Computed values

Q: What does r²SCAN shifted to the HSE06 gap give for LaLuS3 (#63)?
A: The calculated E_onset − Eg is 1.13 eV, the absorption threshold for vertical transitions at α = 10 μm⁻¹ is 3.60 eV, the α_dir(589 nm) is 0.027 per μm and the ideal PCE at 0.5 μm absorber thickness (direct transitions only) is 6.0 %.